Calculated properties

K3Ag3P2 in R-3m / a thermal average over PBEsol's bands (fitted to HSE06's, with spin-orbit coupling) / m*h,cond (HSE06 bands) 0.946 m_e